Compound & Symmetry & Theory & −ΔE for reaction with Mg(s) [eV per Mg atom] & Weight gain in the first step of magnesium uptake [%] \\
\hline
ZrNi$_{2}$Be$_{3}$ & Cmmm & r²SCAN & 0.00 & 0.0 \\